Simulation summary

compound & symmetry & case & method & maximum S²σ/τ at room temperature [×10¹⁰ W/(m K² s)] & maximum S²σ/τ at 600 K [×10¹⁰ W/(m K² s)] & maximum S²σ/τ at 900 K [×10¹⁰ W/(m K² s)] \\
\hline
Y$_{2}$Ge$_{2}$O$_{7}$ & C2/m & electron carriers & r2SCAN + spin-orbit coupling & 2.8 & 7.7 & 14 \\